First-principles data

We ran r2SCAN meta-GGA on ScPd<sub>7</sub>Si<sub>2</sub> [I4/mmm, no. 139] and found that its cell volume V (20 atoms) is 308.8 Å³.
We ran MACE-MPA-0+D3(BJ) (machine-learned potential) on TeCrO6 [Pm] and found that its cell volume V is 118.1 Å³, its number of formula units Z is 1 and its volume per atom is 14.76 Å³.
We ran r2SCAN meta-GGA on In<sub>3</sub>HfRh<sub>8</sub> [P3m1, no. 156] and found that its cell volume V is 195.0 Å³ and its number of atoms in the cell is 12.
When HfWO<sub>5</sub> [I4mm, no. 107] is calculated with MACE-MPA-0 (machine-learned potential), the cell volume (14 atoms) is 279.5 Å³.
When CuNi<sub>40</sub>IrTe<sub>32</sub> [Pm, no. 6] is calculated with r2SCAN meta-GGA, the unit-cell volume is 1397 Å³ and the number of atoms in the cell is 74.
We ran r²SCAN+U on yavapaiite (KFe(SO<sub>4</sub>)<sub>2</sub>) and found that its volume of the unit cell is 331.2 Å³ and its number of atoms in the cell is 24.
We ran r²SCAN+D3(BJ) on W<sub>2</sub>Mo<sub>2</sub>S<sub>2</sub>Te<sub>5</sub>Se [Cm, no. 8] and found that its volume of the conventional unit cell is 563.6 Å³ and its number of formula units Z is 2.
When MgAs2 [I4122] is calculated with SevenNet-0 (machine-learned potential), the unit cell volume is 298.2 Å³, the number of formula units Z is 4 and the volume per atom is 24.85 Å³.
We ran r2SCAN meta-GGA on B2AsBi [P-4m2] and found that its unit cell volume is 67.60 Å³ and its number of formula units Z is 1.
We ran r2SCAN meta-GGA on BaAu<sub>2</sub>SnSb [I-4m2, no. 119] and found that its cell volume is 268.8 Å³, its number of atoms in the cell is 10 and its volume per atom is 26.88 Å³.
We ran r2SCAN meta-GGA on TbNiGa<sub>4</sub> [Cmcm, no. 63] and found that its unit cell volume is 403.2 Å³ and its number of atoms in the cell is 24.
We ran r2SCAN meta-GGA on Nb<sub>2</sub>Ta<sub>3</sub> [I4/mmm, no. 139] and found that its conventional cell volume is 180.5 Å³, its number of atoms in the cell is 10 and its volume per atom is 18.05 Å³.
When Cs<sub>3</sub>NbO<sub>8</sub> [I-42m, no. 121] is calculated with MACE-MPA-0 (machine-learned potential), the cell volume V is 480.0 Å³ and the number of atoms in the cell is 24.
We ran DFT (PBE) on BaSrCoMnO5 [Pmmm] and found that its volume of the conventional unit cell (Z = 1) is 118.9 Å³ and its volume per atom is 13.21 Å³.
We ran revPBE+D3 on Na<sub>2</sub>B<sub>8</sub>O<sub>13</sub> [P2<sub>1</sub>/c, no. 14] and found that its conventional cell volume is 985.3 Å³ and its number of atoms in the cell is 92.
We ran r²SCAN+rVV10 on RuCd2Cl6 [R-3, #148] and found that its volume of the unit cell (hexagonal axes) is 617.0 Å³ and its number of atoms in the cell is 27.